Simulation summary

Formula & Space group & System & Functional & Calculated largest gap near E$_F$ [eV] & Calculated HOMO-LUMO gap [eV] \\
\hline
W$_3$MoS$_6$Se$_2$ & P-6m2, no. 187 & neutral S vacancy (V$_{S}$) (site 2 of 3), periodic cell with 36 atoms & HSE & 0.503 & 0.503 \\